First-principles data

Compound, Symmetry, Case, Theory, Result
MgCrVS₄, "Imma, no. 74", -, r2SCAN, magnetization M 0.7 μ_B/atom
τ-Ni₂₁B₆Sb₂, -, -, r2SCAN, heat of formation -0.2 eV per atom
MnRhSn₄, "I422, no. 97", -, r2SCAN, magnetization M 0.0 μ_B/atom
CoNiRh, "Imm2, no. 44", -, r2SCAN, plasma energy 6.03 eV; rms electron group velocity at E_F 4.14 ×10⁵ m/s; ρλ 7.25 ×10⁻¹⁶ Ω m²; smallest intraband plasma frequency 5.50 eV; largest principal value of ω_p 6.76 eV; electrical resistivity times electron mean free path (ρ·λ) for transport along the best axis 5.49 ×10⁻¹⁶ Ω m²
SrCa₂Te₃, "P3̄m1, no. 164", electrons, r2SCAN+SOC, thermoelectric power (TEP) at 900 K with doping of 1e+18 per cubic centimetre -629 μV K⁻¹; thermoelectric power (TEP) at 900 K with doping of 1e+19 per cubic centimetre -431 μV K⁻¹; thermoelectric power (TEP) at 900 K with doping of 1e+20 per cubic centimetre -239 μV K⁻¹; thermoelectric power (TEP) at 900 K with doping of 1e+21 per cubic centimetre -82 μV K⁻¹
CaMg(AsO4)F, C2/c, "Li on Mg's site, in the growth that favours it most", r2SCAN with HSE06 band edges, "formation energy (charge 0, Fermi level at VBM) 1.86 eV; formation energy (charge -1, Fermi level at VBM) 3.69 eV"
La3PtSb, Pnma, -, r2SCAN+rVV10, plasma energy 1.28 eV; rms electron group velocity at E_F 1.76 ×10⁵ m/s; ρλ 57.7 ×10⁻¹⁶ Ω m²; smallest intraband plasma frequency 1.19 eV; largest principal value of ω_p 1.37 eV; electrical resistivity times electron mean free path (ρ·λ) for transport along the best axis 50.8 ×10⁻¹⁶ Ω m²
CrCo₃P₄, "Pm, no. 6", -, r2SCAN, highest spin moment in any atom-centred sphere 0.73 μB